We ran r2SCAN with spin–orbit coupling on electron transport in Zn2GeTe4 in I-42m, No. 121 (remark: The undoped crystal's own electrons and holes change the coefficient by 10 μV/K or more up to 10¹⁸ per cm³ at 600 K and up to 10¹⁹ at 900 K, and the second set's often at heavier doping and lower temperature too. Those values hang on the gap, and on giving electrons and holes the same relaxation time. r2SCAN usually makes a gap too narrow. HSE06 gives these bands a gap of 0.88 eV) and found that its maximum power factor per unit relaxation time (PF/τ) for Seebeck magnitudes ≥ 100 μV/K at 300 K is 2.9 ×10¹⁰ W/(m K² s) and its maximum power factor per unit relaxation time (PF/τ) for Seebeck magnitudes ≥ 100 μV/K at 600 K is 16 ×10¹⁰ W/(m K² s).

When holes in PbSe in Cmcm is calculated with r2SCAN with spin–orbit coupling (remark: The undoped crystal's own electrons and holes change the coefficient by 10 μV/K or more up to 10¹⁹ per cm³ at 900 K, and the second set's often at heavier doping and lower temperature too. Those values hang on the gap, and on giving electrons and holes the same relaxation time. r2SCAN usually makes a gap too narrow. HSE06 gives these bands a gap of 0.88 eV), the maximum power factor per unit relaxation time (PF/τ) for Seebeck magnitudes ≥ 100 μV/K at 600 K is 49 ×10¹⁰ W/(m K² s).

We ran r2SCAN with spin–orbit coupling on electron transport in skutterudite ThOs4As12 (remark: The undoped crystal's own electrons and holes change the coefficient by 10 μV/K or more up to 10¹⁹ per cm³ at 600 K and up to 10²⁰ at 900 K, and the second set's often at heavier doping and lower temperature too. Those values, of which some even have their sign reversed, hang on the gap, and on giving electrons and holes the same relaxation time. r2SCAN usually makes a gap too narrow. HSE06 gives these bands a gap of 0.65 eV) and found that its largest ratio of power factor to scattering time at 300 K is 23 ×10¹⁰ W/(m K² s), its largest ratio of power factor to scattering time at 600 K is 38 ×10¹⁰ W/(m K² s) and its largest ratio of power factor to scattering time at 900 K is 52 ×10¹⁰ W/(m K² s).

We ran HSE06 with spin–orbit coupling on electron transport in SrV2O6 in C222, No. 21 and found that its largest ratio of power factor to scattering time at 300 K is 9.3 ×10¹⁰ W/(m K² s), its largest ratio of power factor to scattering time at 600 K is 17 ×10¹⁰ W/(m K² s) and its largest ratio of power factor to scattering time at 900 K is 19 ×10¹⁰ W/(m K² s).